formula; space group; case; method; remark; result
chalcopyrite-ordered In₀.₅Ga₀.₅As(101); -; terminated by half a layer of As, with In beneath, from the bulk band edges; DFT-HSE06; -; surface ionization energy 4.95 eV
Sr₂InNbO₆(010); No. 14; O-terminated, with O and Sr beneath, from the bulk band edges; DFT-HSE06; -; surface ionization energy 7.56 eV
Pb₂SO₄F₂(001); No. 15; film thickness 8.2 Å; DFT-HSE06; -; surface ionization energy 6.92 eV
ScInTe₃(201̄); No. 12; -; DFT-r2SCAN; -; surface ionization energy 5.34 eV
Sr3AlAs3; Cmce; (100) surface, ending in 2 Sr over 2 As, from the bulk band edges; r2SCAN+rVV10; -; surface ionization energy 3.60 eV
C₁₀H₈O₆Zn(111̄); No. 15; terminated by O (out of CO), with half a layer of H, half a layer of H, H, H, C (out of CO) and C beneath, from the bulk band edges; r2SCAN+rVV10; -; surface ionization energy 6.43 eV
Ga₇BN₈(021); No. 8; Ga₃BN₄-terminated, with Ga₄N₃ beneath, from the bulk band edges; DFT-r2SCAN; -; surface ionization energy 6.13 eV
HgBeS2; Pna21; (110) surface, ending in Hg over S, from the bulk band edges; DFT-HSE06; -; surface ionization energy 6.61 eV
Tb4Ga2O9; P21/c; (011) surface; DFT-r2SCAN; 4f levels left out; surface ionization energy 5.51 eV
InGaAlSb₃(001); No. 44; terminated by half a layer of In, with Sb and Al beneath, from the bulk band edges; r2SCAN+rVV10; -; surface ionization energy 4.40 eV
beta-NaCaAlF₆(101̄0); -; F-terminated, with F, F and NaCaAl beneath, from the bulk band edges; DFT-r2SCAN; -; surface ionization energy 9.81 eV
La2MgO4; Cmce; (001) surface, ending in half a plane of O over O, from the bulk band edges; DFT-HSE06; -; surface ionization energy 6.69 eV
PbZnSe2; -; sheet; rev-vdW-DF2; doubtful; ionization energy 3.47 eV
Cu₂InO₄(110); No. 88; O-terminated, with 2 Cu beneath, from the bulk band edges; DFT-r2SCAN; -; surface ionization energy 6.08 eV
GdVO4; I41/a; (101) surface, ending in Gd over O, from the bulk band edges; DFT-HSE06; -; surface ionization energy 6.75 eV
Sn₂SiS₄(110); No. 14; Sn-terminated, with S beneath, from the bulk band edges; DFT-HSE06; -; surface ionization energy 5.73 eV
Cs₄InI₅(130); No. 79; -; r2SCAN+rVV10; -; surface ionization energy 4.75 eV
HfSi2O6; C2/c; (100) surface, ending in 2 O over Si and O, from the bulk band edges; DFT-r2SCAN; -; surface ionization energy 8.77 eV
Mg₂CdZn₂Se₅(100); No. 44; film thickness 4.1 Å; DFT-r2SCAN; -; surface ionization energy 6.25 eV
Cs₂KI₃(101̄0); No. 164; film thickness 13.6 Å; DFT-HSE06; -; surface ionization energy 5.96 eV
BaMgF₄(110); No. 36; F-terminated, with Mg beneath, from the bulk band edges; DFT-r2SCAN; -; surface ionization energy 8.53 eV
SrIn₂Se₄(010); No. 70; terminated by half a layer of Sr, with Se, In₂Se₂, Se and Sr beneath, from the bulk band edges; r2SCAN+rVV10; -; surface ionization energy 4.67 eV
KIn3Cl6; Pmc21; (100) surface; r2SCAN+rVV10; -; surface ionization energy 5.09 eV
SnPtO₄; -; freestanding sheet; DFT-HSE06; -; ionization energy 8.52 eV
ordered MgTe₀.₅S₀.₅(101); No. 122; terminated by half a layer of Mg, with Te beneath, from the bulk band edges; r2SCAN+rVV10; -; surface ionization energy 6.15 eV
HfSSe; -; freestanding sheet; r2SCAN+D3(BJ); doubtful; ionization energy 6.08 eV
Na₂Mg₂NiH₆(110); No. 62; NaH-terminated, with NaMg₂H₂ beneath, from the bulk band edges; DFT-r2SCAN; -; surface ionization energy 3.06 eV
CaIrO3; R-3; (0001) surface, 9.7 Å film; DFT-PBEsol; -; surface ionization energy 4.90 eV
SrRuO₄(112); No. 88; O-terminated, with O beneath, from the bulk band edges; DFT-HSE06; -; surface ionization energy 6.50 eV
Rb₂PaF₇(101̄); No. 15; F-terminated, with Rb beneath, from the bulk band edges; DFT-r2SCAN; -; surface ionization energy 8.00 eV
CuNiF₆(011̄2); No. 148; terminated by half a layer of F, with 2 F and CuNi beneath, from the bulk band edges; r2SCAN+U; -; surface ionization energy 10.48 eV
CuPt-ordered InGaP2; R3m; (11-20) surface, ending in InGaP2 over InGaP2, from the bulk band edges; DFT-HSE06; -; surface ionization energy 5.49 eV